r2SCAN+rVV10 run on Ba6P2ON (C2/m) finished: total magnetic moment per atom = 0.0 μB per atom
r2SCAN run on Ca2Pd3O5 (Cccm) finished: total magnetic moment per atom = 0.0 μB per atom
HSE06 run on K2NiPbO4 (P2/m), spins alternating (001) planes finished: total magnetic moment per atom = 0.0 μB per atom
r2SCAN+U run on Ra2CrF6 (Cmce) finished: total magnetic moment per atom = 0.4 μB per atom
r2SCAN run on COsTa (P4/nmm) finished: total magnetic moment per atom = 0.0 μB per atom
r2SCAN+U run on FeO6Si2Zn (C2/c) finished: total magnetic moment per atom = 0.0 μB per atom
r2SCAN+rVV10 run on Ag2PbPuCl8 (P-1) finished: total magnetic moment per atom = 0.3 μB per atom
r2SCAN+U run on Fe4O5F3 (P1) finished: total magnetic moment per atom = 0.0 μB per atom